La3Sb3N (C2/m, #12); r2SCAN+rVV10; average volume per atom 29 Å3/atom